Calculated properties

Formula, Symmetry, System, Method, Remark, Result
Cl4CuRb2, "P4/mmm, no. 123", -, hybrid DFT (HSE06), -, sizes of the largest moments within atomic spheres (Cu) 0.62 μB
O8SnSrV2, "P-3m1, no. 164", (11-20) plane strained biaxially by -3%, DFT-PBEsol, -, lowest optical phonon at the zone centre (negative if imaginary) -66.35 cm⁻¹; mean electronic relative permittivity 3.750; long-wavelength refractive index (mean over directions) 1.937
3C-SiC, F-43m, P on Si's site next to a vacancy of C, hybrid DFT (HSE06), -, transition level above valence band (+3/+2) 0.68 eV; transition level below conduction band (+3/+2) 1.54 eV; transition level above valence band (+2/+1) 1.09 eV; transition level below conduction band (+2/+1) 1.14 eV; transition level above valence band (+1/0) 2.10 eV; transition level below conduction band (+1/0) 0.12 eV
Hf2NiRh, "P2_1/m, no. 11", -, DFT (r2SCAN), -, volume 16.9 Å³/atom
Cd3S2Te2Zn, "P3m1, no. 156", -, hybrid DFT (HSE06), -, volume 28.7 Å³/atom
Bi2TeY3, "Immm, no. 71", -, r²SCAN+rVV10, -, formation energy -1.31 eV/atom
Y2NiIn2Sn4, Cmmm, -, DFT (r2SCAN), -, width of hyperbolic range 0.00 eV; mean interband ε2 from 800 to 2500 nm 36
NiRh2S4, I41/amd, "As substituting for S, 1 in 16", DFT (r2SCAN), -, density of states within about 0.4 eV of the Fermi level 0.554 states/eV per atom
C2KO6Sc(10-14) surface, "R-3c, no. 167", -, DFT (r2SCAN), -, surface energy 0.48 J/m2
N2NbY, "R-3m, no. 166", -, HSE12s+SOC, -, volume 12.0 Å³/atom
Sb3ScTe6, "R-3m, no. 166", -, r²SCAN+rVV10, -, mean on site force constant (Sc) 84 N/m; mean on site force constant (Sb) 75 N/m; mean on site force constant (Te) 72 N/m
RbGdMo2O8, P-3m1, -, DFT (r2SCAN), -, hole mass (in the ab plane) 5.5 m_e; hole mass (along c) 6.8 m_e
xenotime-type O4PSc, -, p-type transport, HSE06 + SOC, -, Seebeck coefficient at 900 K (doping 1e+18 per cm³) 828 μV/K; Seebeck coefficient at 900 K (doping 1e+19 per cm³) 630 μV/K; Seebeck coefficient at 900 K (doping 1e+20 per cm³) 433 μV/K; Seebeck coefficient at 900 K (doping 1e+21 per cm³) 248 μV/K
Al4Co4La3, "I-43m, no. 217", -, DFT (r2SCAN), "With all its spins parallel, the crystal lies 27 meV per spin above this order in r2SCAN, which is far less than in the model. So its spins don't follow the model, and none of these values can be relied on", Curie Weiss temperature -335 K
Ru5Si3, "Pbam, no. 55", temperature: 600 K, DFT (r2SCAN), -, cubic forces at classical thermal displacements percent of harmonic 22; four phonon percent of heat carrying phonons scattering 12; tunnelling percent of conductivity 27
AlKMgSb2, "C2/m, no. 12", -, r²SCAN+rVV10 shifted to the HSE06 gap, -, refractive index at long wavelengths 2.95; electronic permittivity 8.72; refractive index at 589 nm 3.57; birefringence at long wavelengths 0.164; birefringence at 589 nm 0.352; onset of direct absorption at 1 per μm 1.48 eV
CsGa7, R-3m, -, DFT (r2SCAN), -, density 5.60 g/cm³; energy above competing phases -45 meV/atom; cohesive energy 2.73 eV/atom; states at Fermi level 0.20 per eV per atom
C40 Si2V, "P6_422, no. 181", "neutral vanadium vacancy, vanadium-rich environment", DFT (r2SCAN), -, unrelaxed formation energy 3.59 eV
GaO4ScZn, "R3m, no. 160", -, hybrid DFT (HSE06), -, computed least direct gap 4.21 eV; computed band gap with spin-orbit coupling 4.19 eV
Si0.81La0.19O1.482N0.282 glass, -, -, r²SCAN+rVV10, a learned potential made the glass; this method failed its lab check; its conductivities tend to be low, Allen-Feldman thermal conductivity (100 K) 0.366 W/(m K); Allen-Feldman thermal conductivity (150 K) 0.514 W/(m K); Allen-Feldman thermal conductivity (200 K) 0.622 W/(m K); Allen-Feldman thermal conductivity (250 K) 0.702 W/(m K); Allen-Feldman thermal conductivity (400 K) 0.846 W/(m K); Allen-Feldman thermal conductivity (500 K) 0.899 W/(m K)
forsterite (Mg2O4Si), "Pnma, no. 62", p-type transport, r²SCAN + SOC, -, Seebeck coefficient at 900 K (doping 1e+18 per cm³) 757 μV/K; Seebeck coefficient at 900 K (doping 1e+19 per cm³) 559 μV/K; Seebeck coefficient at 900 K (doping 1e+20 per cm³) 361 μV/K; Seebeck coefficient at 900 K (doping 1e+21 per cm³) 170 μV/K
BaF8Pd2, "C2/m, no. 12", -, r²SCAN shifted to the HSE06 gap, -, refractive index at long wavelengths 1.86; electronic permittivity 3.47; refractive index at 589 nm 2.00; birefringence at long wavelengths 0.449; birefringence at 589 nm 0.710; onset of direct absorption at 1 per μm 3.31 eV
BaGa2LaPd2, "P-3m1, no. 164", -, DFT (r2SCAN), -, elastic constant (C11) 90.5 GPa; elastic constant (C12) 68.6 GPa; elastic constant (C13) 49.6 GPa; elastic constant (C33) 61.5 GPa; elastic constant (C44) 10.6 GPa; elastic constant (C14) -1.6 GPa
Co2P2Ti, "P-3m1, no. 164", -, SCAN, "doubtful: the average over energy may be far from the value at the Fermi level itself, and can even change the other way", density of states within about 0.4 eV of the Fermi level 0.678 states/eV per atom
AgGeInSe4, "I-4, no. 82", temperature: 600 K, r²SCAN+rVV10, -, lattice thermal conductivity 1.1 W/(m K); isotopically pure lattice thermal conductivity 1.1 W/(m K); lattice thermal conductivity in 100 nm grains 0.76 W/(m K); lattice thermal diffusivity 0.68 mm²/s; isochoric heat capacity 1.58 MJ/(m³ K); heat capacity weighted anharmonic linewidth percent of frequency 4.9
La2Pt3, "Fdd2, no. 43", -, DFT (r2SCAN), -, plasma frequency 2.14 eV; rms Fermi velocity 3.01 ×10⁵ m/s; resistivity times mean free path 34.6 ×10⁻¹⁶ Ω m²; lowest plasma frequency 2.04 eV; highest plasma frequency 2.26 eV; resistivity times mean free path along best axis 32.2 ×10⁻¹⁶ Ω m²
Ga2GeNi9, "P4/mmm, no. 123", -, DFT (r2SCAN), -, width of hyperbolic range 0.00 eV; mean interband ε2 from 800 to 2500 nm 65
GaAl3N2P2, P3m1, -, DFT-PBEsol, -, formation energy -0.52 eV/atom
S5TeZn6(100) surface, "C2, no. 5", 11.6 Å thick film, HISS, -, surface ionization energy 6.58 eV
Pt3Se8Ta2, "Pbam, no. 55", platinum antisite on the tantalum site, r²SCAN with HSE06 band edges, -, zero phonon line (electron capture at charge +1) 0.65 eV; relaxation energy (electron capture at charge +1) 0.26 eV; mean phonon energy (electron capture at charge +1) 10 meV; lower bound on the Huang Rhys factor (electron capture at charge +1) 26.7; classical barrier to nonradiative capture (electron capture at charge +1) 0.15 eV; emission peak if radiative (electron capture at charge +1) 0.39 eV
BiCuS2SeSr, "Cmcm, no. 63", -, DFT-PBEsol, -, mean electron effective mass 0.31 m_e
Au6Ba2GeSb, "C2/m, no. 12", -, DFT (r2SCAN), -, resistivity times mean free path along worst axis 33.4 ×10⁻¹⁶ Ω m²